| crystal | symmetry | functional | result |
|---|---|---|---|
| LaCoAl4Si2 | P4/mmm | r2SCAN | La 5d PDOS per atom integrated over occupied states 2.3; mean energy of the filled lanthanum 5d states measured from the Fermi level -3.27 eV; La 4f PDOS per atom integrated over occupied states 0.3; mean energy of the filled lanthanum 4f states measured from the Fermi level -1.53 eV; Co 3d PDOS per atom integrated over occupied states 8.1; mean energy of the filled cobalt 3d states measured from the Fermi level -1.79 eV |
| C4H10K2O12P4Zn2 | P-1 | r2SCAN+rVV10 | K 3p PDOS per atom integrated over occupied states 6.0; K 3p-band center vs. VBM (occupied states) -10.88 eV; Zn 3d PDOS per atom integrated over occupied states 9.9; Zn 3d-band center vs. VBM (occupied states) -3.73 eV; H 1s PDOS per atom integrated over occupied states 0.6; H 1s-band center vs. VBM (occupied states) -4.91 eV |
| Mn3Pd4Ag | Pmmm | r2SCAN | Mn 3d PDOS per atom integrated over occupied states 5.4; mean energy of the filled manganese 3d states measured from the Fermi level -3.30 eV; Pd 4d PDOS per atom integrated over occupied states 9.4; mean energy of the filled palladium 4d states measured from the Fermi level -2.94 eV; Ag 4d PDOS per atom integrated over occupied states 9.8; mean energy of the filled silver 4d states measured from the Fermi level -4.73 eV |
| TaNbCrFe | F-43m | r2SCAN | Fe 3d PDOS per atom integrated over occupied states 6.8; mean energy of the filled iron 3d states measured from the Fermi level -2.10 eV |
| Fe8RhS8 | Fmmm | r2SCAN | Fe 3d PDOS per atom integrated over occupied states 6.6; mean energy of the filled iron 3d states measured from the Fermi level -3.48 eV; Rh 4d PDOS per atom integrated over occupied states 8.1; mean energy of the filled rhodium 4d states measured from the Fermi level -2.52 eV; S 3p PDOS per atom integrated over occupied states 4.8; mean energy of the filled sulfur 3p states measured from the Fermi level -5.00 eV |
| C15H12BrNO2S | P-1 | r2SCAN+rVV10 | N 2p PDOS per atom integrated over occupied states 3.6; N 2p-band center vs. VBM (occupied states) -4.30 eV; S 3p PDOS per atom integrated over occupied states 3.8; S 3p-band center vs. VBM (occupied states) -3.73 eV; Br 4p PDOS per atom integrated over occupied states 5.0; Br 4p-band center vs. VBM (occupied states) -2.83 eV |
| C15H16N2O2 | P-1 | r2SCAN+rVV10 | N 2p PDOS per atom integrated over occupied states 3.9; N 2p-band center vs. VBM (occupied states) -5.81 eV |
| AcCrTeO6 | P312 | r2SCAN+U | Te 5s PDOS per atom integrated over occupied states 0.7; Te 5s-band center vs. VBM (occupied states) -9.68 eV; Te 5p PDOS per atom integrated over occupied states 1.2; Te 5p-band center vs. VBM (occupied states) -5.98 eV; O 2p PDOS per atom integrated over occupied states 4.9; O 2p-band center vs. VBM (occupied states) -3.08 eV |